DFT results

crystal; space group; theory; remark; result
tetragonal AgTe2Tm; -; r2SCAN+SOC; The undoped crystal's own electrons and holes change the coefficient by 10 μV/K or more up to 10¹⁸ per cm³ at 900 K, and the second set's often at heavier doping and lower temperature too. Those values hang on the gap, and on giving electrons and holes the same relaxation time. r2SCAN usually makes a gap too narrow. In the DFT code and without spin-orbit coupling, HSE06 gives these bands a gap of 1.40 eV; "intrinsic a-axis conductivity per unit relaxation time (σa/τ) at T = 600 K 0.00024 ×10¹⁸ per Ω m s; intrinsic a-axis conductivity per unit relaxation time (σa/τ) at T = 900 K 0.012 ×10¹⁸ per Ω m s; intrinsic c-axis conductivity per unit relaxation time (σc/τ) at T = 600 K 0.00039 ×10¹⁸ per Ω m s; intrinsic c-axis conductivity per unit relaxation time (σc/τ) at T = 900 K 0.021 ×10¹⁸ per Ω m s"
BaPt2S3; #92; r2SCAN+SOC; The undoped crystal's own electrons and holes change the coefficient by 10 μV/K or more up to 10¹⁸ per cm³ at 900 K, and the second set's often at heavier doping and lower temperature too. Those values hang on the gap, and on giving electrons and holes the same relaxation time. r2SCAN usually makes a gap too narrow; "intrinsic a-axis conductivity per unit relaxation time (σa/τ) at T = 600 K 6.4e-05 ×10¹⁸ per Ω m s; intrinsic a-axis conductivity per unit relaxation time (σa/τ) at T = 900 K 0.0065 ×10¹⁸ per Ω m s; intrinsic c-axis conductivity per unit relaxation time (σc/τ) at T = 600 K 6.8e-05 ×10¹⁸ per Ω m s; intrinsic c-axis conductivity per unit relaxation time (σc/τ) at T = 900 K 0.0058 ×10¹⁸ per Ω m s"
AgO2Pd; #10; r2SCAN+SOC; The undoped crystal's own electrons and holes change the coefficient by 10 μV/K or more up to 10¹⁸ per cm³ at 300 K, up to 10²⁰ at 600 K and up to 10²¹ at 900 K, and the second set's often at heavier doping and lower temperature too. Those values, of which some even have their sign reversed, hang on the gap, and on giving electrons and holes the same relaxation time. r2SCAN usually makes a gap too narrow. HSE06 gives these bands a gap of 1.23 eV; "σ/τ (no doping, third principal direction, T = 300 K) 0.012 ×10¹⁸ per Ω m s; σ/τ (no doping, third principal direction, T = 600 K) 0.42 ×10¹⁸ per Ω m s; σ/τ (no doping, third principal direction, T = 900 K) 1.7 ×10¹⁸ per Ω m s"
Cs2In3; #139; HSE06+SOC; -; "intrinsic a-axis conductivity per unit relaxation time (σa/τ) at T = 300 K 0.30 ×10¹⁸ per Ω m s; intrinsic a-axis conductivity per unit relaxation time (σa/τ) at T = 600 K 2.8 ×10¹⁸ per Ω m s; intrinsic a-axis conductivity per unit relaxation time (σa/τ) at T = 900 K 6.3 ×10¹⁸ per Ω m s; intrinsic c-axis conductivity per unit relaxation time (σc/τ) at T = 300 K 0.019 ×10¹⁸ per Ω m s; intrinsic c-axis conductivity per unit relaxation time (σc/τ) at T = 600 K 0.31 ×10¹⁸ per Ω m s; intrinsic c-axis conductivity per unit relaxation time (σc/τ) at T = 900 K 1.2 ×10¹⁸ per Ω m s"